| formula | space group | system | method | result | observed |
|---|---|---|---|---|---|
| Pt3Si | Pnma | - | r2SCAN | isochoric heat capacity (50 K) 41.2 J/(mol K); isochoric heat capacity (100 K) 68.0 J/(mol K); isochoric heat capacity (200 K) 87.2 J/(mol K); isochoric heat capacity (298 K) 93.6 J/(mol K); isochoric heat capacity (600 K) 98.0 J/(mol K); isochoric heat capacity (1000 K) 99.2 J/(mol K) | - |
| F2O9Sr2Ti4 | C2/m | - | r2SCAN | isochoric heat capacity (50 K) 51 J/(mol K); isochoric heat capacity (100 K) 141 J/(mol K); isochoric heat capacity (200 K) 267 J/(mol K); isochoric heat capacity (298 K) 330 J/(mol K); isochoric heat capacity (600 K) 394 J/(mol K); isochoric heat capacity (1000 K) 413 J/(mol K) | - |
| Bi2ZnO4 | C2/m | - | r2SCAN+rVV10 | isochoric heat capacity (50 K) 42.0 J/(mol K); isochoric heat capacity (100 K) 78.4 J/(mol K); isochoric heat capacity (200 K) 126.0 J/(mol K); isochoric heat capacity (298 K) 147.7 J/(mol K); isochoric heat capacity (600 K) 166.6 J/(mol K); isochoric heat capacity (1000 K) 171.5 J/(mol K) | - |
| PdPtSr2Zn | Imm2 | - | r2SCAN | energy above hull 0.0 meV/atom; cohesive energy 3.70 eV/atom; states at Fermi level 0.45 per eV per atom; unenhanced Sommerfeld coefficient 5.25 mJ/(mol K²); density 7.61 g/cm³; formation energy with spin-orbit coupling -0.710 eV/atom | - |
| MgCoSi | Pnma | - | r2SCAN | energy above hull 11 meV/atom; cohesive energy 4.01 eV/atom; states at Fermi level 0.53 per eV per atom; unenhanced Sommerfeld coefficient 3.75 mJ/(mol K²); density 4.50 g/cm³ | - |
| GeO6SnTi | P-31c | - | r2SCAN | vibrational entropy (50 K) 4.5 J/(mol K); vibrational entropy (100 K) 25.2 J/(mol K); vibrational entropy (200 K) 81.9 J/(mol K); vibrational entropy (298 K) 137.7 J/(mol K); vibrational entropy (600 K) 268.2 J/(mol K); vibrational entropy (1000 K) 376.2 J/(mol K) | - |
| Pd2Y7Zn | P4/mbm | - | r2SCAN | energy above hull 6 meV/atom; cohesive energy 4.31 eV/atom; states at Fermi level 1.15 per eV per atom; unenhanced Sommerfeld coefficient 27.0 mJ/(mol K²); density 5.56 g/cm³ | - |
| CaGaRh2Si | I4mm | - | r2SCAN | energy above hull 0.0 meV/atom; cohesive energy 5.02 eV/atom; states at Fermi level 0.38 per eV per atom; unenhanced Sommerfeld coefficient 4.45 mJ/(mol K²); density 6.57 g/cm³ | - |
| Ba3SrCu2O4Se2 | I4mm | - | PBEsol+DMFT | electronic heat capacity coefficient γ 12.08 mJ/(mol K²) | - |
| CuIrRu | P4/nmm | (001) surface, film 10.8 angstroms in thickness | PBEsol+DMFT | electronic heat capacity coefficient γ 8.397 mJ/(mol K²) | - |
| ZrTiAu8 | P4/m | - | PBEsol+DMFT | electronic heat capacity coefficient γ 12.10 mJ/(mol K²) | - |
| Hf4C2BiSb | P-6m2 | - | r2SCAN | energy above hull 45 meV/atom; cohesive energy 6.43 eV/atom; states at Fermi level 0.39 per eV per atom; unenhanced Sommerfeld coefficient 7.44 mJ/(mol K²); density 12.51 g/cm³; formation energy with spin-orbit coupling -0.739 eV/atom | - |
| FeNi3S4 | P-43m | under biaxial strain of +3% in the (001) plane | PBEsol+DMFT | electronic heat capacity coefficient γ 29.096 mJ/(mol K²) | - |
| Ba3O9Pt2Zr | P6_3/mmc | - | r2SCAN | isochoric heat capacity (50 K) 74 J/(mol K); isochoric heat capacity (100 K) 154 J/(mol K); isochoric heat capacity (200 K) 252 J/(mol K); isochoric heat capacity (298 K) 302 J/(mol K); isochoric heat capacity (600 K) 351 J/(mol K); isochoric heat capacity (1000 K) 366 J/(mol K) | - |
| HfMoTaW | Cmm2 | - | PBEsol+DMFT | electronic heat capacity coefficient γ 9.780 mJ/(mol K²) | - |
| Ca3Ga2Zn9 | Immm | - | r2SCAN | energy above hull 52 meV/atom; cohesive energy 2.09 eV/atom; states at Fermi level 0.34 per eV per atom; unenhanced Sommerfeld coefficient 11.2 mJ/(mol K²); density 5.51 g/cm³ | - |
| BaPdSb2 | Cmcm | - | PBEsol+DMFT | electronic heat capacity coefficient γ 2.200 mJ/(mol K²) | - |
| EuGdLiS3 | C2/m | - | r2SCAN | energy above hull 0.0 meV/atom; cohesive energy 4.97 eV/atom; states at Fermi level 0.22 per eV per atom; unenhanced Sommerfeld coefficient 3.18 mJ/(mol K²); density 5.14 g/cm³ | - |
| RbPbCu2F8 | I-4 | - | r2SCAN | energy above hull 94 meV/atom; cohesive energy 3.67 eV/atom; states at Fermi level 0.14 per eV per atom; unenhanced Sommerfeld coefficient 3.8 mJ/(mol K²); density 5.51 g/cm³; formation energy with spin-orbit coupling -2.105 eV/atom | - |
| Co4Ir3Rh | R3m | - | PBEsol+DMFT | electronic heat capacity coefficient γ 90.32 mJ/(mol K²) | - |
| SrPtSb | P-6m2 | - | r2SCAN+rVV10 | energy above hull 12 meV/atom; cohesive energy 4.67 eV/atom; states at Fermi level 0.58 per eV per atom; unenhanced Sommerfeld coefficient 4.08 mJ/(mol K²); density 8.40 g/cm³; formation energy with spin-orbit coupling -1.027 eV/atom | - |
| Al3Mg6Sr2 | P-62m | - | r2SCAN | energy above hull 101 meV/atom; cohesive energy 2.28 eV/atom; states at Fermi level 0.57 per eV per atom; unenhanced Sommerfeld coefficient 14.9 mJ/(mol K²); density 2.24 g/cm³ | - |
| IrRhZnZr | F-43m | - | r2SCAN | energy above hull 0.0 meV/atom; cohesive energy 5.73 eV/atom; states at Fermi level 0.12 per eV per atom; unenhanced Sommerfeld coefficient 1.16 mJ/(mol K²); density 12.09 g/cm³; formation energy with spin-orbit coupling -0.788 eV/atom | - |
| B2 GaRh | Pm-3m | - | PBEsol+DMFT | electronic heat capacity coefficient γ 1.594 mJ/(mol K²) | - |
| Th3N4 | R-3m | - | r2SCAN | vibrational entropy (50 K) 21.7 J/(mol K); vibrational entropy (100 K) 62.3 J/(mol K); vibrational entropy (200 K) 133.0 J/(mol K); vibrational entropy (298 K) 187.6 J/(mol K); vibrational entropy (600 K) 298.2 J/(mol K); vibrational entropy (1000 K) 385.0 J/(mol K) | standard entropy 42.7 cal/(mol K) (298 K) |
| Au3In4Sr | P4/mmm | - | r2SCAN | energy above hull 0.0 meV/atom; cohesive energy 3.23 eV/atom; states at Fermi level 0.37 per eV per atom; unenhanced Sommerfeld coefficient 7.04 mJ/(mol K²); density 9.68 g/cm³; formation energy with spin-orbit coupling -0.534 eV/atom | - |
| Al2MoN4V | P3m1 | - | PBEsol+DMFT | electronic heat capacity coefficient γ 7.792 mJ/(mol K²) | - |
| Sr2ZnS3 | Pnma | - | r2SCAN | vibrational entropy (50 K) 19.8 J/(mol K); vibrational entropy (100 K) 67.2 J/(mol K); vibrational entropy (200 K) 145.8 J/(mol K); vibrational entropy (298 K) 199.8 J/(mol K); vibrational entropy (600 K) 300.6 J/(mol K); vibrational entropy (1000 K) 376.8 J/(mol K) | - |
| Ag2Ca3Rh | Cmmm | - | r2SCAN | energy above hull 34 meV/atom; cohesive energy 3.21 eV/atom; states at Fermi level 0.41 per eV per atom; unenhanced Sommerfeld coefficient 5.82 mJ/(mol K²); density 5.25 g/cm³ | - |
| MgRh4Al3 | P4/mmm | - | PBEsol+DMFT | electronic heat capacity coefficient γ 3.360 mJ/(mol K²) | - |
| Mg4MnTe5 | I-4 | - | r2SCAN+rVV10 | vibrational entropy (50 K) 71 J/(mol K); vibrational entropy (100 K) 161 J/(mol K); vibrational entropy (200 K) 296 J/(mol K); vibrational entropy (298 K) 387 J/(mol K); vibrational entropy (600 K) 556 J/(mol K); vibrational entropy (1000 K) 683 J/(mol K) | - |
| La6Mg23S | Fm-3m | - | r2SCAN | energy above hull 0.0 meV/atom; cohesive energy 2.48 eV/atom; states at Fermi level 0.72 per eV per atom; unenhanced Sommerfeld coefficient 51.0 mJ/(mol K²); density 3.04 g/cm³ | - |